Formula; Space group; System; Functional; Remark; Formation energy with Fermi level in mid gap [eV]
Ag2SnGeS4; Pmn21, #31; H_{i} defect, in the growth that favours it most; r2SCAN with HSE06 band edges; further charges may be stable; 1.50
In3GaO6; Ia-3, #206; Sn_{In} defect, in the growth that favours it most; r2SCAN with HSE06 band edges; "further charges may be stable; Its formation energy is below zero at every Fermi level, so either the crystal takes up this defect in bulk, or a competing phase that would limit it isn't listed"; -1.60
K3BAs2; C2/c, #15; Be_{B} defect, in the growth that favours it most; r2SCAN+rVV10 with HSE06 band edges; further charges may be stable; 0.71
Zr5Ti7O24; Pc; Zr on Ti's site, site 2a at 0.35 0.08 0.75, in the growth that favours it most; r2SCAN with HSE06 band edges; further charges may be stable; 0.31
ZnGaAlO4; Imma, #74; Mg_{Al} defect, in the growth that favours it most; r2SCAN with HSE06 band edges; further charges may be stable; 0.23
Ca3SiO; Pnma, #62; H_{i} defect, in the growth that favours it most; r2SCAN with HSE06 band edges; further charges may be stable; 1.02
ZnGa4As4S; R3m, #160; V_{S} defect, in the growth that favours it most; r2SCAN with HSE06 band edges; -; 1.43
ZnAs2; P43212, #96; Te_{As} defect, site 8b at 0.0 0.98 0.87, in the growth that favours it most; r2SCAN with HSE06 band edges; further charges may be stable; 1.10
Sr(NO3)2; Pa-3, #205; Cl_{O} defect, in equilibrium with the phases into which the crystal would decompose; r2SCAN with HSE06 band edges; -; 3.35
Mg3BN3; P4/mmm, #123; Be_{B} defect, in the growth that favours it most; r2SCAN with HSE06 band edges; -; 0.60
chalcopyrite MgSnAs2; -; H_{i} defect, in the growth that favours it most; r2SCAN+rVV10 with HSE06 band edges; -; 1.44
K3Na2SnP3; Cmce, #64; V_{K} defect, site 16g at 0.17 0.23 0.82, in the growth that favours it most; r2SCAN+rVV10 with HSE06 band edges; further charges may be stable; 0.87
Ge2SiAs3; C2/m, #12; Te_{As} defect, site 4i at 0.34 0 0.95, in the growth that favours it most; r2SCAN+rVV10 with HSE06 band edges; further charges may be stable; 0.79
antiperovskite Sr3GeO; Pnma, #62; V_{O} defect, in the growth that favours it most; r2SCAN+rVV10 with HSE06 band edges; further charges may be stable; 0.85
HgBeS2; I-42d, #122; S_{i} defect, in the growth that favours it most; r2SCAN with HSE06 band edges; -; 2.25
Bi2Si3O9; P63/m, #176; V_{Si} defect, in the growth that favours it most; r2SCAN with HSE06 band edges; -; 4.47
Ag2SnTeS2; Imm2, #44; N_{S} defect, in the growth that favours it most; r2SCAN+rVV10 with HSE06 band edges; -; 3.49
antifluorite Mg2Sn; Fm-3m, #225; Co_{Mg} defect, in the growth that favours it most; r2SCAN with HSE06 band edges; further charges may be stable; 1.53
CsNaTe; P4/nmm, #129; Na_{Cs} defect, in the growth that favours it most; r2SCAN+rVV10 with HSE06 band edges; -; 0.53
Ba3Te2O9; P63/mmc; Tb on Ba's site, site 2c at 1/3 2/3 0.25, in the growth that favours it most; r2SCAN with HSE06 band edges; -; 1.59
3R-WS2; R3m, #160; O_{S} defect, site 3a at 0 0 0.25, in the growth that favours it most; r2SCAN+rVV10 with HSE06 band edges; -; 0.45
Bi2(SeO3)3; P21/c; interstitial O, in the growth that favours it most; r2SCAN with HSE06 band edges; further charges may be stable; 1.28
B-Ta2O5; -; Cl_{i} defect, in the growth that favours it most; r2SCAN with HSE06 band edges; further charges may be stable; 4.51
In6MoO12; R-3, #148; H_{i} defect, in the growth that favours it most; r2SCAN with HSE06 band edges; further charges may be stable; -0.62
CsLiCN2; P2/c, #13; V_{Li} defect, in the growth that favours it most; r2SCAN with HSE06 band edges; further charges may be stable; 1.16
As2Se3; Pnma; interstitial As, in the growth that favours it most; r2SCAN+rVV10 with HSE06 band edges; "further charges may be stable; The perfect crystal gains by a distortion that a defect or a carrier set off in another calculation, so it is probably unstable at 0 K, and these numbers are for the undistorted form"; 0.68
Ag2MgSiTe4; I-42m, #121; H_{i} defect, in the growth that favours it most; r2SCAN+rVV10 with HSE06 band edges; -; 1.48
SrSeO3; P21/c, #14; Cl_{O} defect, site 4e at 0.35 -0.06 0.77, in the growth that favours it most; r2SCAN+rVV10 with HSE06 band edges; -; 2.17
K3Au3Sb2; R-3m; interstitial K, in the growth that favours it most; r2SCAN+rVV10 with HSE06 band edges; -; 0.81
Ag2SeO3; P21/c, #14; Li_{Ag} defect, site 4e at 0.22 0.75 0.1, in equilibrium with the phases into which the crystal would decompose; r2SCAN with HSE06 band edges; -; 0.23
Sr6CaHf(BO3)6; R-3, #148; Be_{B} defect, in the growth that favours it most; r2SCAN with HSE06 band edges; -; 0.53
BaAu2O4; I41/a, #88; H_{i} defect, in equilibrium with the phases into which the crystal would decompose; r2SCAN with HSE06 band edges; further charges may be stable; 1.48